Simulation summary

Q: What does r2SCAN give for AgZn$_{4}$Ga$_{3}$ (C2/m)?
A: The hull distance is 98 meV per atom, the E$_{coh}$ is 2.08 eV/atom, the total density of states (TDOS) at E$_{F}$ is 0.26 per eV per atom, the unrenormalized Sommerfeld coefficient γ$_{0}$ is 4.96 mJ/(mol K²) and the crystallographic density D$_{x}$ is 7.47 g/cc.

Task: estimate the r2SCAN result for LaPd$_{4}$CuSb$_{2}$ (R$\bar{3}$m).
Answer: hull distance 100 meV per atom, E$_{coh}$ 4.27 eV/atom, total density of states (TDOS) at E$_{F}$ 0.48 per eV per atom, unrenormalized Sommerfeld coefficient γ$_{0}$ 8.96 mJ/(mol K²), crystallographic density D$_{x}$ 9.41 g/cc and formation energy per atom including spin-orbit coupling -0.600 eV/atom

Task: estimate the r2SCAN result for Zr$_{3}$PdPt$_{2}$In$_{3}$ (P$\bar{6}$2m).
Answer: hull distance 0.0 meV per atom, E$_{coh}$ 5.28 eV/atom, total density of states (TDOS) at E$_{F}$ 0.28 per eV per atom, unrenormalized Sommerfeld coefficient γ$_{0}$ 5.94 mJ/(mol K²), crystallographic density D$_{x}$ 10.57 g/cc and formation energy per atom including spin-orbit coupling -0.861 eV/atom

Q: What does r2SCAN give for V$_{6}$Mo (C2/m)?
A: The hull distance is 7 meV per atom, the E$_{coh}$ is 4.86 eV/atom, the total density of states (TDOS) at E$_{F}$ is 1.23 per eV per atom, the unrenormalized Sommerfeld coefficient γ$_{0}$ is 20.30 mJ/(mol K²) and the crystallographic density D$_{x}$ is 6.97 g/cc.

Q: What does r2SCAN give for Rh$_{2}$Se$_{3}$ (R$\bar{3}$c)?
A: The hull distance is 5 meV per atom, the E$_{coh}$ is 4.20 eV/atom, the total density of states (TDOS) at E$_{F}$ is 0.05 per eV per atom, the unrenormalized Sommerfeld coefficient γ$_{0}$ is 0.65 mJ/(mol K²) and the crystallographic density D$_{x}$ is 7.74 g/cc.

Q: What does r2SCAN give for La$_{3}$Co$_{7}$Pt$_{2}$ (R$\bar{3}$m)?
A: The hull distance is 275 meV per atom, the E$_{coh}$ is 4.85 eV/atom, the total density of states (TDOS) at E$_{F}$ is 0.34 per eV per atom, the unrenormalized Sommerfeld coefficient γ$_{0}$ is 9.6 mJ/(mol K²), the crystallographic density D$_{x}$ is 10.03 g/cc and the formation energy per atom including spin-orbit coupling is -0.161 eV/atom.

Task: estimate the r2SCAN result for CuAu4Al2 (R-3m).
Answer: hull distance 0.0 meV per atom, E$_{coh}$ 3.83 eV/atom, total density of states (TDOS) at E$_{F}$ 0.23 per eV per atom, unrenormalized Sommerfeld coefficient γ$_{0}$ 3.85 mJ/(mol K²), crystallographic density D$_{x}$ 13.06 g/cc and formation energy per atom including spin-orbit coupling -0.309 eV/atom

Task: estimate the r2SCAN result for ScMnCoC$_{2}$ (I$\bar{4}$m2).
Answer: hull distance 267 meV per atom, E$_{coh}$ 5.53 eV/atom, total density of states (TDOS) at E$_{F}$ 0.47 per eV per atom, unrenormalized Sommerfeld coefficient γ$_{0}$ 5.60 mJ/(mol K²) and crystallographic density D$_{x}$ 5.90 g/cc